Computed values

| Crystal | Symmetry | System | Method | Remark | ΔHf [eV atom⁻¹] |
|---|---|---|---|---|---|
| CaPtGeSi | Cmcm | - | r²SCAN | - | -0.86 |
| V2Se3Te | P-6m2 | - | rev-vdW-DF2 | - | -0.59 |
| Hg5 Pb3 S8 | P3m1 | - | PET-OMAD-S (machine-learned potential) | - | -0.23 |
| Ba1 Sr3 Zn4 | P4/mmm | - | r²SCAN | - | -0.16 |
| As1 Na1 Sn1 | P3m1 | - | GGA-PBEsol | - | -0.31 |
| C1 N2 Ta3 | Amm2 | - | PET-OMat-S (machine-learned potential) | - | -0.91 |
| N2 Sc3 | R-3m | - | r²SCAN | - | -1.74 |
| In2 Ir2 Mg1 Ni1 Zr3 | Amm2 | - | rVV10 | doubtful: it includes the strain energy of another functional's geometry | -0.54 |
| Bi2 Hf1 Zr6 | P-62m | - | r²SCAN | - | -0.23 |
| Pb5 Si3 | P-43m | - | SOGGA | - | 0.49 |
| ZnS0.255Se0.745 | F-43m | disordered solid solution | r²SCAN | - | -0.88 |
| Mn5 Si16 V3 | I4/mmm | - | r²SCAN | - | -0.29 |
| Ca1 In2 Sc1 | Fm-3m | - | r²SCAN | - | -0.49 |
| As2 Ga1 In1 | P-4m2 | - | HSE | - | -0.39 |
| Ca2 Ga10 Pt1 | I4/mmm | - | r²SCAN | - | -0.48 |
| O7 Os2 Yb2 | Imma | - | r²SCAN | - | -2.15 |